Calculated properties

Yb₂Ni₄AsP₃ (space group Amm2) by MACE-MPA-0 (machine-learned potential) → unit cell volume 291.6 Å³, number of formula units Z 2
Nb₃Ru₄Cu (space group I4/mmm) by r2SCAN → unit cell volume 240.5 Å³, number of atoms in the cell 16
chalcopyrite CdSnP₂ by r2SCAN+rVV10 → unit cell volume 403.5 Å³, number of atoms in the cell 16
LaInGaH (space group P-6m2) by r2SCAN → unit cell volume (4 atoms) 80.28 Å³
Ti₄InGeN₂ (space group P6̄m2) by r2SCAN → unit cell volume (Z = 1) 108.2 Å³
MoCo2Ag (space group P4/mmm) by LDA → unit cell volume 49.74 Å³, number of atoms in the cell 4, volume per atom 12.44 Å³
VAl₁₂ (space group Im3̄) by r2SCAN → unit cell volume (26 atoms) 425.9 Å³, volume per atom 16.38 Å³
Mg₈NiAl₁₅O₃₂ (space group R3̄m) by r2SCAN → unit cell volume (hexagonal axes) 1589 Å³, number of atoms in the cell 168
Na2InYI6 (space group R3) by HSE06 → unit cell volume (hexagonal axes) 1266 Å³, number of formula units Z 3, volume per atom 42.20 Å³
GdTiO₃Cl (space group C2/m) by r2SCAN → unit cell volume 366.2 Å³, number of atoms in the cell 24
Mn₂Hg₃Se₂Te₃ (space group C2/m) by PET-OMat-S (machine-learned potential) → unit cell volume 529.5 Å³, number of atoms in the cell 20, volume per atom 26.47 Å³
BaMg₂Si₂ (space group I4/mmm) by optB88-vdW → unit cell volume 240.7 Å³, number of atoms in the cell 10
LiLuGa₄ (space group P6̄m2) by r2SCAN → unit cell volume 107.1 Å³, number of atoms in the cell 6
LiCa2AlSe4 (space group I-4) by sX-LDA → unit cell volume 434.5 Å³, number of formula units Z 2
C₄H₅BrClN₃ (space group P1̄) by PET-MAD-S 1.6+D3(BJ) (machine-learned potential) → unit cell volume (28 atoms) 328.9 Å³, volume per atom 11.75 Å³
AlS (space group R3m) by HSE06+D3 → unit cell volume (hexagonal axes, Z = 6) 250.3 Å³
BaCoNiP₂ (space group I4̄m2) by r2SCAN → unit cell volume (Z = 2) 181.0 Å³, volume per atom 18.10 Å³
zinc-blende ZnSe (space group F-43m) by LDA → unit cell volume 177.8 Å³, number of atoms in the cell 8
Eu₂YbAsCl₃ (space group P4/mmm) by r2SCAN+rVV10 → unit cell volume 197.5 Å³, number of formula units Z 1
Ti₃Ir₂O₁₀ (space group Cmmm) by r2SCAN → unit cell volume (60 atoms) 632.4 Å³
RbTl₂NbSe₄ (space group I4̄2m) by PBEsol → unit cell volume (16 atoms) 498.3 Å³, volume per atom 31.15 Å³
GaSb (space group I4̄m2) by PBE → unit cell volume (4 atoms) 96.06 Å³
BaHfTe₃ (space group Pnma) by r2SCAN+rVV10 → unit cell volume (Z = 4) 665.2 Å³
Zn₄BeS₅ (space group I4̄m2) by r2SCAN → unit cell volume 370.0 Å³, number of formula units Z 2
YPt₃ (space group R3̄m) by r2SCAN → unit cell volume (hexagonal axes) 830.9 Å³, number of formula units Z 12
In (space group R3̄m) by r2SCAN → unit cell volume (hexagonal axes, 9 atoms) 237.1 Å³, volume per atom 26.35 Å³
BC₂V₆ (space group R3̄) by PET-MAD-S 1.6 (machine-learned potential) → unit cell volume (hexagonal axes, Z = 3) 295.7 Å³
CdSnSSe (space group P6̄m2) by PET-MAD-S 1.6 (machine-learned potential) → unit cell volume 191.0 Å³, number of atoms in the cell 8, volume per atom 23.88 Å³
SiI₂ (space group P3̄m1) by rev-vdW-DF2 → unit cell volume 102.1 Å³, number of atoms in the cell 3, volume per atom 34.03 Å³
Al₄CN₂Se (space group I4̄2m) by r2SCAN → unit cell volume 209.9 Å³, number of formula units Z 2
WTiO₄ (space group Pmn2₁) by PBE → unit cell volume 132.5 Å³, number of formula units Z 2, volume per atom 11.04 Å³
Zr₅Se₄ (space group I4/m) by r2SCAN → unit cell volume 400.2 Å³, number of atoms in the cell 18, volume per atom 22.23 Å³